Zr₂Pt₂AlBi (space group I-42d); r²SCAN; max. longitudinal piezo coefficient e 0.04 C/m2; longitudinal piezoelectric d constant maximised over direction 0.3 pC/N; max. shear d coefficient 1.0 pC/N; absolute hydrostatic piezoelectric constant dh 0.0 pC/N; maximum longitudinal piezoelectric voltage coefficient g33* 1.5 mV m/N; maximum k_t² 0.0 %
CaLa₄Zn₅ (space group P4/mmm); r²SCAN; Curie-Weiss temperature θCW 11 K
Ca₂ZnN₂(001) on top of MgWO₄(110); r2SCAN+rVV10; ideal work of separation (W_sep) 0.809 J/m²; smallest cross-interface atomic separation 2.05 angstrom; interfacial dipole -2.07 eV
C₄H₆CuO₅ (space group Pmn2₁); GW (G0W0 from r2SCAN); energy separation between the spin-up and spin-down valence band maxima 0.04 eV; energy separation between the spin-up and spin-down conduction band minima 2.46 eV; quasiparticle renormalization factor Z at the VBM 0.73; spectral weight of the quasiparticle peak at the CBM 0.68
CaCoNiP2 (space group I-4m2); r²SCAN; magnetization M 0.0 μ_B/atom
Rh₆Sn₅B₂ (space group P-62m); PBEsol+SOC; high-energy cut-off of the phonon spectrum 77 meV
tetragonal MoO₂(100) on top of hexagonal ZnS(10-10) [4H polytype]; r2SCAN+rVV10; smallest cross-interface atomic separation 1.99 angstrom; interfacial dipole -0.294 eV
Fe5Ni6Ga (space group Immm); r²SCAN; ρλ along the worst axis 12.6 ×10⁻¹⁶ Ω m²; transport spin polarisation 71 %